First-principles data

LaPdCuGa2 in P4/nmm / DFT (r2SCAN) / unit-cell volume: 190.7 Å³ / number of formula units Z: 2
GaAlTe3 in Cc, No. 9 / hybrid DFT (HSE06) / unit-cell volume (20 atoms): 645.2 Å³
UMn5P3 in Pnma / DFT (r2SCAN) / unit-cell volume (Z = 4): 505.1 Å³
NaRbNbSe2 in P3m1 / DFT (PBE) / unit-cell volume (5 atoms): 141.1 Å³
Ac6AsP5 in C2/m, No. 12 / r2SCAN+rVV10 / unit-cell volume: 754.1 Å³ / number of formula units Z: 2 / volume per atom: 31.42 Å³
SnZrMoS6 in P3m1, No. 156 / r2SCAN+rVV10 / unit-cell volume: 190.5 Å³ / number of formula units Z: 1
Rh3CuGa4 in I4/mmm, No. 139 / MACE-MPA-0 (machine-learned potential) (remark: doubtful: it relaxed to a cell whose proportions differ from the given one's by over 8%) / unit-cell volume (16 atoms): 223.2 Å³ / volume per atom: 13.95 Å³
Mn4CoGa in C2/m / PET-OMat-S (machine-learned potential) / unit-cell volume (12 atoms): 141.9 Å³ / volume per atom: 11.82 Å³
Mg2NbPd3 in P4/mmm, No. 123 / hybrid DFT (HSE06) / unit-cell volume: 94.45 Å³ / number of formula units Z: 1
Al6N3As2Sb in Cm / DFT (PBEsol) / unit-cell volume: 391.6 Å³ / number of atoms in the cell: 24
ZnBeSe2 in P-4m2, No. 115 / r2SCAN+rVV10 / unit-cell volume: 1574 Å³ / number of formula units Z: 20
Ta2ZnGe in Pmmm, No. 47 / PET-OMat-S (machine-learned potential) / unit-cell volume (4 atoms): 65.89 Å³
Ba2CdTeO6 in R-3, No. 148 / DFT (r2SCAN) / unit-cell volume (hexagonal axes, 30 atoms): 440.2 Å³
NaBiSeTe in P3m1, No. 156 / PET-OMat-S (machine-learned potential) / unit-cell volume: 150.4 Å³ / number of atoms in the cell: 4
ZrTiN2O in C2/m, No. 12 / r2SCAN+D3(BJ) / unit-cell volume (Z = 4): 241.1 Å³ / volume per atom: 12.06 Å³
Si2CGe in P3m1, No. 156 / DFT (PBEsol) / unit-cell volume (8 atoms): 120.3 Å³
TiGaSb in Fdd2, No. 43 / DFT-LDA / unit-cell volume (24 atoms): 423.7 Å³
ZnGaAlS4 in I-4, No. 82 / hybrid DFT (HSE06) / unit-cell volume: 296.6 Å³ / number of atoms in the cell: 14
InGaAl2N4 in I-4 / r2SCAN+D3(BJ)-ATM / unit-cell volume: 187.3 Å³ / number of formula units Z: 2 / volume per atom: 11.70 Å³
C24Cl16N2 in P21/c, No. 14 / rVV10 / unit-cell volume (Z = 2): 1453 Å³ / volume per atom: 17.30 Å³
SrNiRuGe2 in I-4m2, No. 119 / MACE-MPA-0 (machine-learned potential) / unit-cell volume: 190.2 Å³ / number of formula units Z: 2
cubic perovskite barium metatitanate / r2SCAN+D3 / unit-cell volume: 63.15 Å³ / number of formula units Z: 1
BeGe2P2 in P-4m2 / r2SCAN+rVV10 / unit-cell volume: 367.4 Å³ / number of atoms in the cell: 20 / volume per atom: 18.37 Å³
Ti3MnN in Pm-3m, No. 221 / DFT (r2SCAN) / unit-cell volume: 69.65 Å³ / number of formula units Z: 1